Simulation summary

cesium copper neptunium bromide (Cs3Cu2NpBr9) in P-3m1, #164 by r2SCAN+U+rVV10 -> closest Cu–Br contact distance 2.44 Å, closest Np–Br contact distance 2.76 Å, closest Cs–Br contact distance 3.72 Å
AuZn5Ga2 in Cm by r²SCAN -> smallest zinc–zinc separation d_min 2.52 Å, closest Au–Zn contact distance 2.59 Å, closest Au–Ga contact distance 2.61 Å
Pd4Zn8In in Pmm2 by r²SCAN -> smallest zinc–zinc separation d_min 2.55 Å, closest Pd–Zn contact distance 2.63 Å, closest Zn–In contact distance 2.64 Å
barium palladium phosphide (Ba4PdP) in P2/m, #10 by r2SCAN+rVV10 -> closest Ba–P contact distance 3.13 Å, closest Ba–Pd contact distance 3.15 Å